Calculated properties

compound & symmetry & functional & unit cell volume [Å³] & number of formula units Z \\
\hline
triclinic C$_7$H$_{17}$EuO$_{11}$ & P$\bar{1}$ & r2SCAN+rVV10 & 617.0 & 2 \\